First-principles data

AlFe3Y2 (space group P6_3/mmc, #194) was studied in DFT (PBEsol), where its unit cell volume (Z = 2) equals 191.3 Å³ and its volume per atom equals 15.94 Å³.

Hf4Bi4BaRb6O18 (space group P2/m, #10) was studied in DFT (PBEsol), where its unit cell volume (33 atoms) equals 604.6 Å³.

In2SeS (space group Pmn21) was studied in DFT (PBEsol) (remark: doubtful: it relaxed to a cell whose proportions differ from the given one's by over 8%), where its unit cell volume equals 195.2 Å³ and its number of atoms in the cell equals 8.

Within BLYP, K2HgSiSe4 (space group I-42m) is found to have a unit cell volume (Z = 2) of 493.2 Å³.

ZrTiO4 (space group Cmmm) was studied in SevenNet-l3i5 (machine-learned potential), where its unit cell volume equals 144.2 Å³ and its number of atoms in the cell equals 12.

Within r2SCAN+rVV10, N3H12CsGe4Br12 (space group R3, #146) is found to have a unit cell volume (hexagonal axes) of 2046 Å³ and a number of formula units Z of 3.

perite BiPbO2Cl was studied in r2SCAN meta-GGA, where its unit cell volume equals 394.8 Å³ and its number of formula units Z equals 4.

Within DFT (PBEsol), Ni3CoSiGe (space group P3m1, #156) is found to have a unit cell volume of 65.55 Å³, a number of formula units Z of 1 and a volume per atom of 10.92 Å³.

Within HSE06+D3, SnPb4TeS4 (space group R3m, #160) is found to have a unit cell volume (hexagonal axes, Z = 3) of 787.8 Å³ and a volume per atom of 26.26 Å³.

ordered Sc0.5In0.5N (space group Pm, #6) was studied in DFT (PBEsol), where its unit cell volume equals 141.9 Å³, its number of atoms in the cell equals 12 and its volume per atom equals 11.83 Å³.

Within PET-OMAD-S+D3(BJ) (machine-learned potential), Zn3S2Te (space group P3m1, #156) is found to have a unit cell volume of 127.8 Å³ and a number of atoms in the cell of 6.

Within DFT (PBEsol), Cu2MgSr (space group R3m, #160) is found to have a unit cell volume (hexagonal axes) of 272.6 Å³ and a number of atoms in the cell of 12.

Within r2SCAN+rVV10, NbTaS (space group P4mm, #99) is found to have a unit cell volume (Z = 2) of 102.2 Å³ and a volume per atom of 17.04 Å³.

gaspéite (NiCO3) was studied in HSE06 hybrid DFT, where its unit cell volume (hexagonal axes, Z = 6) equals 271.2 Å³.

Within GFN1-xTB (tight binding), In4PAs2Sb (space group Amm2) is found to have a unit cell volume of 462.5 Å³ and a number of atoms in the cell of 16.

Within PET-MAD-S 1.6 (machine-learned potential), AuCu2Ca6 (space group P-31m, #162) is found to have a unit cell volume (Z = 1) of 297.4 Å³ and a volume per atom of 33.04 Å³.

Within GFN1-xTB (tight binding), W2Se (space group C2/m, #12) is found to have a unit cell volume of 453.1 Å³, a number of atoms in the cell of 24 and a volume per atom of 18.88 Å³.

Within DFT (PBEsol), ordered Hf0.5Zr0.5N (space group R-3m, #166) is found to have a unit cell volume (hexagonal axes, 12 atoms) of 139.2 Å³ and a volume per atom of 11.60 Å³.

Al2Ga5P4As3 (space group R3m, #160) was studied in GFN1-xTB (tight binding), where its unit cell volume (hexagonal axes, 42 atoms) equals 947.6 Å³.

Within DFT (PBEsol), SnSi5 (space group P-3m1) is found to have a unit cell volume of 265.4 Å³ and a number of formula units Z of 2.

ordered WSe1.75Te0.25 (space group P3m1, #156) was studied in GFN1-xTB (tight binding), where its unit cell volume equals 226.3 Å³, its number of atoms in the cell equals 12 and its volume per atom equals 18.85 Å³.

Within r2SCAN meta-GGA, Zn3MgS2Te2 (space group R3m, #160) is found to have a unit cell volume (hexagonal axes) of 594.6 Å³ and a number of formula units Z of 3.

B2 AuCs was studied in PET-OMat-S (machine-learned potential), where its unit cell volume equals 83.67 Å³ and its number of atoms in the cell equals 2.

ordered CdS0.5Se0.5 (space group P3m1, #156) was studied in r2SCAN meta-GGA, where its unit cell volume (4 atoms) equals 108.6 Å³.